DFT-r2SCAN run on BaRu4Si4 [P42/n] finished: colour CIELAB (L*) = 73, colour CIELAB (a*) = 0.00, colour CIELAB (b*) = 4, colour CIELAB (C*) = 4
r2SCAN + SOC run on Ba3SiO5 (tribarium silicate) [No. 140], holes finished: Seebeck coefficient at 900 K (doping 1e+18 per cm³) = 828 μV/K, Seebeck coefficient at 900 K (doping 1e+19 per cm³) = 630 μV/K, Seebeck coefficient at 900 K (doping 1e+20 per cm³) = 431 μV/K, Seebeck coefficient at 900 K (doping 1e+21 per cm³) = 232 μV/K
PBE0-1/3 run on Rh2O3(II)-type diindium trioxide finished: lowest optical phonon at the zone centre (negative if imaginary) = 100.7 cm⁻¹
r2SCAN+rVV10 run on Pnma Ba3GeO(010) on I-4 Cu2ZnSnS4(001) finished: work of separation = 1.84 J/m², shortest distance across = 2.07 Å
DFT-r2SCAN run on Y4N2Te2S [C2/m], at 300 K finished: frequency below which heat is carried in 100 nm grains (50%) = 73 cm-1, frequency below which heat is carried in 100 nm grains (90%) = 185 cm-1
DFT-r2SCAN run on V4W3Rh [Pmmm] finished: unscreened plasma energy of free electrons = 4.96 eV, least unscreened plasma energy over polarisations = 4.69 eV, lowest plasmon = 12.03 eV, plasmonic quality −ε1/ε2 at 633 nm = 0.28, sunlight absorbed by an opaque piece = 34 %, daylight through a 10 nm film = 17 %
r2SCAN+U run on NiMoF6 [No. 148] finished: elastic constant (C11) = 56.1 GPa, elastic constant (C12) = -3.3 GPa, elastic constant (C13) = 28.6 GPa, elastic constant (C33) = 94.5 GPa, elastic constant (C44) = 45.5 GPa, elastic constant (C14) = -20.8 GPa
HSE06+D3 run on HfS2 [R-3m], -1% uniaxial strain along [0001] finished: calculated smallest direct gap = 2.948 eV, energy relative to the unstrained cell = 0.168 meV/atom, uniaxial stress, positive in tension = -0.237 GPa
DFT-r2SCAN run on Y8FeGa2 [C2/m] finished: magnetic moment = 0.18 μB per atom
r2SCAN+rVV10 run on C24H31BN9Tl [R3m] finished: hole mass (in the ab plane) = 1.1 m_e, hole mass (along c) = 3.9 m_e
DFT-r2SCAN run on Ni8SiAs2 [No. 12] finished: nearest neighbours (Ni–As) = 2.29 Å, nearest neighbours (Ni–Si) = 2.30 Å
DFT-r2SCAN run on SrZn2Ga2 [No. 139] finished: states at the Fermi level per eV per atom of its element (Sr 4d) = 0.37, states at the Fermi level per eV per atom of its element (Zn 3d) = 0.012, states at the Fermi level per eV per atom of its element (Ga 4s) = 0.037, states at the Fermi level per eV per atom of its element (Ga 4p) = 0.44
DFT-r2SCAN run on Y2Zn2O5 [No. 15] finished: formation energy = -2.73 eV per atom
DFT-r2SCAN run on Ag4TeS4 [I4/m] finished: interband ε2 (0.5 eV) = 22, interband ε2 (0.75 eV) = 9.5, interband ε2 (1 eV) = 6.1, interband ε2 (1.25 eV) = 3.6, interband ε2 (1.5 eV) = 2.5, interband ε2 (2 eV) = 2.8
DFT-r2SCAN run on Lu(IO3)3 [P21/c] finished: nearest neighbours (I–O) = 1.80 Å, nearest neighbours (Lu–O) = 2.21 Å
LAK run on Ni2SnSb [No. 187] finished: calculated band gap = 0.00 eV